Simulation summary

Compound  Space group  Functional  Result
monoclinic CaAg2InCl8  P2/m  r2SCAN+rVV10 shifted to the HSE06 gap  index of refraction along b at a wavelength of 589 nm 2.02; refractive index at 30° from [001] at a wavelength of 589 nm 1.87; refractive index at 589 nm for light polarized at 34° to a 2.35
orthorhombic RbTl2CaCl5  Immm  r2SCAN+rVV10 shifted to the HSE06 gap  refractive index n_a at 589 nm 1.81; index of refraction along b at a wavelength of 589 nm 1.81; n (E ∥ c, λ = 589 nm) 1.87
Rb4IO5  I4  r2SCAN shifted to the HSE06 gap  index of refraction at 589 nm for light polarized perpendicular to the c-axis 1.76; n (E ∥ c, λ = 589 nm) 1.67
monoclinic Cs2Zn2Si8O19  C2  r2SCAN shifted to the HSE06 gap  refractive index at 589 nm for light polarized at 37° to a 1.59; index of refraction along b at a wavelength of 589 nm 1.59; refractive index at 20° from [001] at a wavelength of 589 nm 1.60